Calculated properties

Within r2SCAN+rVV10, BaSiN2 (010) on top of KCl (110) is found to have a separation work of 0.414 J/m^2, a smallest cross-interface atomic separation of 2.91 angstrom and an interface dipole Δ of -0.787 eV. C20H16Br2 (P-1) (at 3 GPa) was studied in HSE06+D3 (remark: doubtful), where its hole effective mass (harmonic mean over directions) equals 2.980 mₑ. Within r2SCAN meta-GGA, Na2GeO3 (Cmc21) (at 300 K) is found to have a force from third-order IFCs as % of that from second-order IFCs at classical thermal displacements of 18, a percent 4-phonon contribution to τ⁻¹ of heat-carrying phonons of 10 and a wave-like tunneling share of κ_L in percent of 8. Ni2ZnGa2 (P-3m1, No. 164) was studied in r2SCAN meta-GGA, where its unscreened free-electron (Drude) plasma energy equals 6.15 eV, its lowest unscreened intraband plasma energy over electric-field directions equals 5.69 eV, its lowest plasmon frequency equals 14.58 eV, its −Re(ε)/Im(ε) at a wavelength of 633 nm equals 0.17, its solar absorptance of an opaque sample equals 41 % and its fraction of daylight transmitted by a 10-nm-thick film equals 37 %. Hf5Sn3N (P63/mcm, No. 193) was studied in r2SCAN meta-GGA, where its small-sphere absorption in water over the 400–700 nm range equals 12 μm²/μm³ and its small-sphere absorption in water over the 700–1350 nm range equals 5.3 μm²/μm³. Within r2SCAN+rVV10 with HSE06 band edges, a Rb2SnCl6 (111)/RbHoSe2 (0001) stack (remark: 4f levels left out) is found to have a band offset VBM(film) − VBM(substrate) of -3.44 eV and a band offset CBM(film) − CBM(substrate) of -2.22 eV. Within PET-OMAD-S (machine-learned potential), Ca2MoO5 (C2) (at 6 GPa) is found to have a frequency of the lowest Γ-point optical mode (negative values denote imaginary frequencies) of 152.4 1/cm. NpSb2 (Cmce, No. 64) was studied in r2SCAN+rVV10, where its normalized first moment of the occupied Sb 5p projected density of states about E_F equals -2.51 eV. Within r2SCAN meta-GGA, KTaCl2F4 (P42/mcm, No. 132) is found to have a VB1–VB2 splitting of 0.00 eV. Pd6SnBi (P4/mmm, No. 123) was studied in r2SCAN meta-GGA, where its K_0 equals 151 GPa. Cu6OF11 (P1, No. 1) was studied in r2SCAN meta-GGA, where its density of states effective mass for electrons equals 6.0 mₑ, its conduction-band effective DOS at 300 K equals 3.7e+20 cm⁻³, its splitting between the lowest CB and the next like-spin CB equals 0.04 eV, its spin splitting between the conduction band edges equals 0.71 eV, its valence-band hole effective mass equals 6.6 mₑ and its density-of-states mass m_d* for holes equals 5.5 mₑ. MoNi (P4/nmm) (on the lattice of TaNi) was studied in HSE06 hybrid DFT, where its frequency of the lowest Γ-point optical mode (negative values denote imaginary frequencies) equals -254.3 1/cm.